| compound | symmetry | method | result | measured |
|---|---|---|---|---|
| La2O2Te | I4/mmm, #139 | r2SCAN+rVV10 | shear modulus 38 GPa; Young's modulus 99 GPa | - |
| ScPd2Sn2 | Pmmn, #59 | r2SCAN | shear modulus 32 GPa; Young's modulus 88 GPa | - |
| NdB6 | Pm-3m, #221 | r2SCAN | shear modulus 120 GPa; Young's modulus 295 GPa | - |
| Na2H4TeO6 | C2/c | r2SCAN+rVV10 | shear modulus 26 GPa; Young's modulus 64 GPa | - |
| SrPt2InSi | P4/nmm, #129 | r2SCAN | shear modulus 28.3 GPa; Young's modulus 78.3 GPa; Poisson ratio 0.38; density 10.1 g/cm³; hydrostatic bulk modulus 109 GPa; universal anisotropy index 0.58 | - |
| Ta12WO33 | C2, #5 | r2SCAN+rVV10 | shear modulus 80 GPa; Young's modulus 210 GPa | - |
| YAg3Al2 | Cmmm, #65 | r2SCAN | shear modulus 52.2 GPa; Young's modulus 133 GPa; Poisson ratio 0.28; density 6.81 g/cm³; hydrostatic bulk modulus 98.9 GPa; universal anisotropy index 0.09 | - |
| HfTi3N | Pmn21, #31 | r2SCAN | shear modulus 62.0 GPa; Young's modulus 163 GPa; Poisson ratio 0.31; density 7.18 g/cm³; hydrostatic bulk modulus 143 GPa; universal anisotropy index 2.7 | - |
| Sc2TiZnC | P4/mmm | r2SCAN | shear modulus 91.8 GPa; Young's modulus 218 GPa; Poisson ratio 0.19; density 4.27 g/cm³; hydrostatic bulk modulus 115 GPa; universal anisotropy index 0.09 | - |
| VAlGe | P3212, #153 | r2SCAN | shear modulus 82.1 GPa; Young's modulus 200 GPa; Poisson ratio 0.22; density 5.72 g/cm³; hydrostatic bulk modulus 119 GPa; universal anisotropy index 0.46 | - |
| Li2CrO4·2H2O | P212121, #19 | r2SCAN | shear modulus 18.2 GPa; Young's modulus 47.1 GPa; Poisson ratio 0.30; density 2.20 g/cm³; hydrostatic bulk modulus 37.8 GPa; universal anisotropy index 0.35 | density 2.15 g/cm³ (298 K) |
| PtTe | R-3m, #166 | r2SCAN+D4 | shear modulus 28 GPa; Young's modulus 74 GPa | - |